First-principles data

Task: estimate the r2SCAN+rVV10 with HSE06 band edges result for a Zr_{Y} center in ScYSe3 (space group C2/m, No. 12) (growth conditions giving the lowest defect formation energy).
Answer: formation energy with Fermi level at valence band top (charge +1) -1.08 eV, formation energy with Fermi level at valence band top (charge 0) 0.21 eV and formation energy with Fermi level at valence band top (charge -1) 1.90 eV